La8Ga2Ti2O19 [Pm], (010) surface by r2SCAN meta-GGA => surface energy per unit area 0.87 J m⁻²
Ca7HfN6 [Ibam] by r2SCAN meta-GGA => EFG Vzz (Hf) 25.1 ×10²¹ V/m², hafnium electric field gradient (EFG) asymmetry parameter 0.06, magnitude of e²qQ/h at the Hf site 2042 MHz, highest nuclear quadrupole resonance frequency of hafnium 437 MHz
monoclinic La6P2Te3S [#12] by r2SCAN+rVV10 => EFG Vzz (P) 0.33 ×10²¹ V/m², phosphorus electric field gradient (EFG) asymmetry parameter 0.44, EFG Vzz (S) -0.25 ×10²¹ V/m², sulfur electric field gradient (EFG) asymmetry parameter 0.52, magnitude of e²qQ/h at the S site 0.418 MHz, highest nuclear quadrupole resonance frequency of sulfur 0.218 MHz
Cs2K2HgSb2 [R-3m] by HSE06 hybrid DFT => theoretical smallest direct band-gap energy Eg,dir 1.50 eV, theoretical band gap including spin-orbit coupling 1.31 eV, theoretical min. direct gap (incl. SOC) 1.31 eV
orthorhombic FeRh4Pt5 [#47] by r2SCAN meta-GGA => plasma energy ħω_p 5.18 eV, vF,rms 3.27 ×10⁵ m/s, electrical resistivity times electron MFP 7.02 ×10⁻¹⁶ Ω m², lowest plasma frequency ωp 3.65 eV, maximum plasma energy ħω_p 6.66 eV, best-axis ρλ 4.51 ×10⁻¹⁶ Ω m²
monoclinic Ti2TaCu3 [#10] by r2SCAN meta-GGA => ΔHf 0.01 eV/atom
monoclinic Sn2PbGeSe2Te2 [#6] by TM => mh* (harmonic average over directions) 0.508 mₑ
orthorhombic TlCe2CuS4 [#63] by r2SCAN meta-GGA => n(Cu 3d) per atom summed over filled states 9.7, Cu 3d-band center vs. VBM (occupied states) -2.53 eV, n(S 3p) per atom summed over filled states 4.7, S 3p-band center vs. VBM (occupied states) -3.48 eV
monoclinic UTe2I2 [#12] by r2SCAN+rVV10 => electron affinity (EA) of a single layer 4.75 eV, monolayer thickness between outermost atomic centers 4.83 Å, interlayer spacing in the crystal 7.17 Å, distance of closest approach between atoms of different layers 3.72 Å
rhombohedral SrAg2PbCl6 [#148] by r2SCAN+rVV10 => Ag–Cl nearest-neighbor distance 2.69 Å, Pb–Cl nearest-neighbor distance 2.88 Å, Sr–Cl nearest-neighbor distance 2.88 Å
SrNiF4 [Cmc21] by r2SCAN+U shifted to the HSE06 gap => refractive index along the a axis at 589 nm 1.53, refractive index nb at 589 nm 1.51, RI at 589 nm (along c) 1.52
Li2InPaBr8 [P2/m] by r2SCAN+rVV10 => cell volume per atom 32.6 Å³ per atom